Computed values

According to DFT (r2SCAN), strontium nitride fluoride (Sr2NF) (space group Fd-3m) has a phonon entropy Sph(50 K) of 10.4 J/(mol K), a phonon entropy Sph(100 K) of 39.2 J/(mol K), a phonon entropy Sph(200 K) of 88.8 J/(mol K), a phonon entropy Sph(298 K) of 124.0 J/(mol K), a phonon entropy Sph(600 K) of 190.4 J/(mol K) and a phonon entropy Sph(1000 K) of 240.4 J/(mol K). At the DFT (r2SCAN) level, CaIrO3 (space group Pnma) shows a phonon entropy Sph(50 K) of 5.0 J/(mol K), a phonon entropy Sph(100 K) of 23.0 J/(mol K), a phonon entropy Sph(200 K) of 63.5 J/(mol K), a phonon entropy Sph(298 K) of 99.0 J/(mol K), a phonon entropy Sph(600 K) of 175.5 J/(mol K) and a phonon entropy Sph(1000 K) of 236.5 J/(mol K). According to DFT (r2SCAN), YSi3N5 (space group P212121) has a phonon entropy Sph(50 K) of 5.4 J/(mol K), a phonon entropy Sph(100 K) of 23.4 J/(mol K), a phonon entropy Sph(200 K) of 69.3 J/(mol K), a phonon entropy Sph(298 K) of 115.2 J/(mol K), a phonon entropy Sph(600 K) of 229.5 J/(mol K) and a phonon entropy Sph(1000 K) of 332.1 J/(mol K). At the r²SCAN+rVV10 level, SbS2 (space group C2/m) shows a phonon entropy Sph(50 K) of 15.6 J/(mol K), a phonon entropy Sph(100 K) of 38.4 J/(mol K), a phonon entropy Sph(200 K) of 76.2 J/(mol K), a phonon entropy Sph(298 K) of 102.6 J/(mol K), a phonon entropy Sph(600 K) of 152.4 J/(mol K) and a phonon entropy Sph(1000 K) of 190.2 J/(mol K). At the r²SCAN+rVV10 level, MgRbP (space group P4/nmm) shows a phonon entropy Sph(50 K) of 12.6 J/(mol K), a phonon entropy Sph(100 K) of 35.1 J/(mol K), a phonon entropy Sph(200 K) of 73.2 J/(mol K), a phonon entropy Sph(298 K) of 99.9 J/(mol K), a phonon entropy Sph(600 K) of 150.0 J/(mol K) and a phonon entropy Sph(1000 K) of 187.8 J/(mol K). According to r²SCAN+U, NiSb2O4 (space group P42/mbc) has a phonon entropy Sph(50 K) of 16.8 J/(mol K), a phonon entropy Sph(100 K) of 50.4 J/(mol K), a phonon entropy Sph(200 K) of 112.7 J/(mol K), a phonon entropy Sph(298 K) of 163.1 J/(mol K), a phonon entropy Sph(600 K) of 270.2 J/(mol K) and a phonon entropy Sph(1000 K) of 355.6 J/(mol K). At the DFT (r2SCAN) level, gold (Au) shows a phonon entropy Sph(50 K) of 11.2 J/(mol K), a phonon entropy Sph(100 K) of 24.7 J/(mol K), a phonon entropy Sph(200 K) of 40.8 J/(mol K), a phonon entropy Sph(298 K) of 50.6 J/(mol K), a phonon entropy Sph(600 K) of 67.9 J/(mol K) and a phonon entropy Sph(1000 K) of 80.6 J/(mol K). As measured, it has a standard entropy of 47.4 J/(mol K) (fcc, 298 K). According to r²SCAN+rVV10, Al(OH)2I·2H2O (space group C2/c) has a phonon entropy Sph(50 K) of 25 J/(mol K), a phonon entropy Sph(100 K) of 59 J/(mol K), a phonon entropy Sph(200 K) of 125 J/(mol K), a phonon entropy Sph(298 K) of 182 J/(mol K), a phonon entropy Sph(600 K) of 318 J/(mol K) and a phonon entropy Sph(1000 K) of 434 J/(mol K). At the DFT (r2SCAN) level, CuAgAs2O6 (space group C2/c) shows a phonon entropy Sph(50 K) of 41 J/(mol K), a phonon entropy Sph(100 K) of 97 J/(mol K), a phonon entropy Sph(200 K) of 191 J/(mol K), a phonon entropy Sph(298 K) of 262 J/(mol K), a phonon entropy Sph(600 K) of 411 J/(mol K) and a phonon entropy Sph(1000 K) of 532 J/(mol K). According to DFT (r2SCAN), Au2CaF8 (space group P4/mcc) has a phonon entropy Sph(50 K) of 42 J/(mol K), a phonon entropy Sph(100 K) of 106 J/(mol K), a phonon entropy Sph(200 K) of 219 J/(mol K), a phonon entropy Sph(298 K) of 304 J/(mol K), a phonon entropy Sph(600 K) of 477 J/(mol K) and a phonon entropy Sph(1000 K) of 613 J/(mol K). According to DFT (r2SCAN), beryllium sulphide (BeS) (space group P42/mnm) has a phonon entropy Sph(50 K) of 1.0 J/(mol K), a phonon entropy Sph(100 K) of 5.4 J/(mol K), a phonon entropy Sph(200 K) of 18.8 J/(mol K), a phonon entropy Sph(298 K) of 31.6 J/(mol K), a phonon entropy Sph(600 K) of 61.0 J/(mol K) and a phonon entropy Sph(1000 K) of 85.0 J/(mol K). In experiments on BeS (F-43m), the standard entropy is 34 J/(mol K) (298 K). At the DFT (r2SCAN) level, SrPuO4 (space group C2/m) shows a phonon entropy Sph(50 K) of 9.0 J/(mol K), a phonon entropy Sph(100 K) of 33.0 J/(mol K), a phonon entropy Sph(200 K) of 85.8 J/(mol K), a phonon entropy Sph(298 K) of 129.6 J/(mol K), a phonon entropy Sph(600 K) of 222.6 J/(mol K) and a phonon entropy Sph(1000 K) of 296.4 J/(mol K). At the DFT (r2SCAN) level, PtCuF6 (space group Cc) shows a phonon entropy Sph(50 K) of 16.8 J/(mol K), a phonon entropy Sph(100 K) of 52.8 J/(mol K), a phonon entropy Sph(200 K) of 127.2 J/(mol K), a phonon entropy Sph(298 K) of 187.2 J/(mol K), a phonon entropy Sph(600 K) of 312.0 J/(mol K) and a phonon entropy Sph(1000 K) of 410.4 J/(mol K). According to DFT (r2SCAN), antipolar orthorhombic zirconium oxide (ZrO2) has a phonon entropy Sph(50 K) of 1.8 J/(mol K), a phonon entropy Sph(100 K) of 9.6 J/(mol K), a phonon entropy Sph(200 K) of 30.9 J/(mol K), a phonon entropy Sph(298 K) of 51.0 J/(mol K), a phonon entropy Sph(600 K) of 95.7 J/(mol K) and a phonon entropy Sph(1000 K) of 132.0 J/(mol K). Measurements on ZrO2 (baddeleyite, P21/c) find a standard entropy of 50.3 J/(mol K) (298 K). At the DFT (r2SCAN) level, Na2Ge3P3 (space group C2/m) shows a phonon entropy Sph(50 K) of 27.2 J/(mol K), a phonon entropy Sph(100 K) of 82.4 J/(mol K), a phonon entropy Sph(200 K) of 178.4 J/(mol K), a phonon entropy Sph(298 K) of 248.0 J/(mol K), a phonon entropy Sph(600 K) of 380.0 J/(mol K) and a phonon entropy Sph(1000 K) of 480.8 J/(mol K). At the DFT (r2SCAN) level, Zn2Sr3P4 (space group C2/m) shows a phonon entropy Sph(50 K) of 28.8 J/(mol K), a phonon entropy Sph(100 K) of 99.9 J/(mol K), a phonon entropy Sph(200 K) of 217.8 J/(mol K), a phonon entropy Sph(298 K) of 298.8 J/(mol K), a phonon entropy Sph(600 K) of 450.9 J/(mol K) and a phonon entropy Sph(1000 K) of 564.3 J/(mol K). According to DFT (r2SCAN), lead orthophosphate (Pb3(PO4)2) (space group C2/c) has a phonon entropy Sph(50 K) of 57 J/(mol K), a phonon entropy Sph(100 K) of 133 J/(mol K), a phonon entropy Sph(200 K) of 247 J/(mol K), a phonon entropy Sph(298 K) of 334 J/(mol K), a phonon entropy Sph(600 K) of 519 J/(mol K) and a phonon entropy Sph(1000 K) of 672 J/(mol K). Measurements on it find a standard entropy of 84.4 cal/(mol K) (298 K). According to DFT (r2SCAN), Al3GaO6 (space group P-1) has a phonon entropy Sph(50 K) of 3 J/(mol K), a phonon entropy Sph(100 K) of 18 J/(mol K), a phonon entropy Sph(200 K) of 69 J/(mol K), a phonon entropy Sph(298 K) of 125 J/(mol K), a phonon entropy Sph(600 K) of 262 J/(mol K) and a phonon entropy Sph(1000 K) of 380 J/(mol K). At the r²SCAN+rVV10 level, Rb3AsSe4 (space group Pnma) shows a phonon entropy Sph(50 K) of 81.6 J/(mol K), a phonon entropy Sph(100 K) of 175.2 J/(mol K), a phonon entropy Sph(200 K) of 296.0 J/(mol K), a phonon entropy Sph(298 K) of 371.2 J/(mol K), a phonon entropy Sph(600 K) of 508.0 J/(mol K) and a phonon entropy Sph(1000 K) of 609.6 J/(mol K). According to DFT (r2SCAN), A15 SnZr3 has a phonon entropy Sph(50 K) of 18.8 J/(mol K), a phonon entropy Sph(100 K) of 59.2 J/(mol K), a phonon entropy Sph(200 K) of 118.4 J/(mol K), a phonon entropy Sph(298 K) of 156.4 J/(mol K), a phonon entropy Sph(600 K) of 224.8 J/(mol K) and a phonon entropy Sph(1000 K) of 275.6 J/(mol K). At the DFT (r2SCAN) level, europium aluminium borate (EuAl3(BO3)4) (space group C2) shows a phonon entropy Sph(50 K) of 10 J/(mol K), a phonon entropy Sph(100 K) of 44 J/(mol K), a phonon entropy Sph(200 K) of 140 J/(mol K), a phonon entropy Sph(298 K) of 242 J/(mol K), a phonon entropy Sph(600 K) of 492 J/(mol K) and a phonon entropy Sph(1000 K) of 718 J/(mol K). According to DFT (r2SCAN), PbFCl-type strontium fluoride chloride (SrClF) has a phonon entropy Sph(50 K) of 7.8 J/(mol K), a phonon entropy Sph(100 K) of 29.7 J/(mol K), a phonon entropy Sph(200 K) of 68.1 J/(mol K), a phonon entropy Sph(298 K) of 94.8 J/(mol K), a phonon entropy Sph(600 K) of 145.2 J/(mol K) and a phonon entropy Sph(1000 K) of 183.0 J/(mol K). At the DFT (r2SCAN) level, Ru3Cu2O8 (space group C2/m) shows a phonon entropy Sph(50 K) of 12 J/(mol K), a phonon entropy Sph(100 K) of 51 J/(mol K), a phonon entropy Sph(200 K) of 146 J/(mol K), a phonon entropy Sph(298 K) of 233 J/(mol K), a phonon entropy Sph(600 K) of 426 J/(mol K) and a phonon entropy Sph(1000 K) of 584 J/(mol K). According to r²SCAN+rVV10, Sr2BaS3 (space group Immm) has a phonon entropy Sph(50 K) of 22.8 J/(mol K), a phonon entropy Sph(100 K) of 75.0 J/(mol K), a phonon entropy Sph(200 K) of 158.4 J/(mol K), a phonon entropy Sph(298 K) of 213.6 J/(mol K), a phonon entropy Sph(600 K) of 315.6 J/(mol K) and a phonon entropy Sph(1000 K) of 391.2 J/(mol K). According to r²SCAN+rVV10, Rb2Hg2PdCl8 (space group C2/m) has a phonon entropy Sph(50 K) of 116 J/(mol K), a phonon entropy Sph(100 K) of 252 J/(mol K), a phonon entropy Sph(200 K) of 437 J/(mol K), a phonon entropy Sph(298 K) of 556 J/(mol K), a phonon entropy Sph(600 K) of 777 J/(mol K) and a phonon entropy Sph(1000 K) of 941 J/(mol K). At the r²SCAN+rVV10 level, CuSc5Te8 (space group F-43m) shows a phonon entropy Sph(50 K) of 92 J/(mol K), a phonon entropy Sph(100 K) of 232 J/(mol K), a phonon entropy Sph(200 K) of 434 J/(mol K), a phonon entropy Sph(298 K) of 566 J/(mol K), a phonon entropy Sph(600 K) of 804 J/(mol K) and a phonon entropy Sph(1000 K) of 981 J/(mol K). At the r²SCAN+U+rVV10 level, CsTl2MnCl5 (space group I4/mcm) shows a phonon entropy Sph(50 K) of 101.7 J/(mol K), a phonon entropy Sph(100 K) of 209.7 J/(mol K), a phonon entropy Sph(200 K) of 345.6 J/(mol K), a phonon entropy Sph(298 K) of 431.1 J/(mol K), a phonon entropy Sph(600 K) of 585.0 J/(mol K) and a phonon entropy Sph(1000 K) of 699.3 J/(mol K). According to r²SCAN+rVV10, BaCaZnP2 (space group Cmc21) has a phonon entropy Sph(50 K) of 19.5 J/(mol K), a phonon entropy Sph(100 K) of 59.0 J/(mol K), a phonon entropy Sph(200 K) of 124.5 J/(mol K), a phonon entropy Sph(298 K) of 169.5 J/(mol K), a phonon entropy Sph(600 K) of 254.0 J/(mol K) and a phonon entropy Sph(1000 K) of 317.0 J/(mol K). At the DFT (r2SCAN) level, Au2SrP4 (space group Fddd) shows a phonon entropy Sph(50 K) of 44.1 J/(mol K), a phonon entropy Sph(100 K) of 100.1 J/(mol K), a phonon entropy Sph(200 K) of 183.4 J/(mol K), a phonon entropy Sph(298 K) of 242.9 J/(mol K), a phonon entropy Sph(600 K) of 357.7 J/(mol K) and a phonon entropy Sph(1000 K) of 445.2 J/(mol K). According to DFT (r2SCAN), InZnON (space group Pmc21) has a phonon entropy Sph(50 K) of 8.4 J/(mol K), a phonon entropy Sph(100 K) of 28.0 J/(mol K), a phonon entropy Sph(200 K) of 64.0 J/(mol K), a phonon entropy Sph(298 K) of 93.2 J/(mol K), a phonon entropy Sph(600 K) of 154.8 J/(mol K) and a phonon entropy Sph(1000 K) of 203.6 J/(mol K). According to r²SCAN+U, FeZnAg2F7 weberite has a phonon entropy Sph(50 K) of 46 J/(mol K), a phonon entropy Sph(100 K) of 120 J/(mol K), a phonon entropy Sph(200 K) of 245 J/(mol K), a phonon entropy Sph(298 K) of 337 J/(mol K), a phonon entropy Sph(600 K) of 515 J/(mol K) and a phonon entropy Sph(1000 K) of 652 J/(mol K). At the DFT (r2SCAN) level, YAsP4 (space group P21/m) shows a phonon entropy Sph(50 K) of 11.4 J/(mol K), a phonon entropy Sph(100 K) of 43.8 J/(mol K), a phonon entropy Sph(200 K) of 106.2 J/(mol K), a phonon entropy Sph(298 K) of 154.2 J/(mol K), a phonon entropy Sph(600 K) of 250.8 J/(mol K) and a phonon entropy Sph(1000 K) of 325.8 J/(mol K).